crystal  symmetry  method  result
hexagonal zinc gallium aluminum oxide (Zn4GaAlO7)  P6_3/mmc, no. 194  MACE-MPA-0 (machine-learned potential)  lowest zone-centre optic mode frequency (negative when imaginary) 27.31 cm^-1
monoclinic NaHClBr  Cm, no. 8  PBEsol  lowest zone-centre optic mode frequency (negative when imaginary) 72.62 cm^-1; average electronic part of the relative permittivity 2.579; zero-frequency electronic refractive index (directional average) 1.606
NbPt2Ag  P4/mmm  PBEsol  lowest zone-centre optic mode frequency (negative when imaginary) 95.74 cm^-1
trigonal lead metavanadate  P-31m, no. 162  PBEsol  lowest zone-centre optic mode frequency (negative when imaginary) -311.9 cm^-1
Sr2ZnO3  Immm  rigid-ion Morse (force field)  lowest zone-centre optic mode frequency (negative when imaginary) -192.9 cm^-1
trigonal Cu-Al compound Cu2Al3  P-3m1, no. 164  EAM (force field)  lowest zone-centre optic mode frequency (negative when imaginary) 179.0 cm^-1
cubic chromium iron cobalt silicide (CrFeCoSi)  F-43m, no. 216  PET-OMat-S (machine-learned potential)  lowest zone-centre optic mode frequency (negative when imaginary) 225.4 cm^-1
tetragonal strontium platinum germanide (SrPtGe3)  I4mm, no. 107  BEEF-vdW  lowest zone-centre optic mode frequency (negative when imaginary) 80.68 cm^-1
tetragonal tungsten germanide (W2Ge3)  I4/mmm, no. 139  PBEsol  lowest zone-centre optic mode frequency (negative when imaginary) 90.50 cm^-1
monoclinic Co-Ni-Pd compound CoNi3Pd2  P2/m, no. 10  EAM (force field)  lowest zone-centre optic mode frequency (negative when imaginary) 60.34 cm^-1
tetragonal strontium zinc hydride (Sr2ZnH6)  I4/mmm, no. 139  PET-MAD-S 1.6 (machine-learned potential)  lowest zone-centre optic mode frequency (negative when imaginary) -318.4 cm^-1
NbCo2Cu  P4/mmm  PBEsol  lowest zone-centre optic mode frequency (negative when imaginary) 156.5 cm^-1